Calculated properties

BiIn$_{4}$Te$_{3}$ (Pm$\bar{3}$m), spin-orbit: if heavy by the Boltzmann equation for a metal (on r²SCAN's electron-phonon coupling, with PBEsol's spin-orbit correction) -> phonon contribution to the electrical resistivity at 300 K at the r2SCAN level, with any spin-orbit coupling (SOC) correction included 24.04 μΩ·cm, lowest principal value of ρ$_{e}$-ph at 300 K from r2SCAN with any correction for spin-orbit interaction 24.04 μΩ·cm, resistivity along the most resistive direction divided by that along the least resistive (r²SCAN, any spin-orbit correction included) 1.00, electronic mean free path ℓ at T = 300 K from r²SCAN, with any spin–orbit coupling correction included 6.7 nm, τ$_{Drude}$ (300 K, r2SCAN, SOC-corrected where applicable) 6.2 fs, electrical resistivity of a square nanowire 8 nm wide at 300 K (r2SCAN, with any SOC correction) 34.9 μΩ·cm